DFT results

When Ti2AlC MAX phase (P63/mmc) is calculated with HSE06+D3 (remark: the same as without the splitting, since it is a metal in HSE06+D3), the highest Γ-point phonon frequency including LO-TO splitting is 698 cm⁻¹.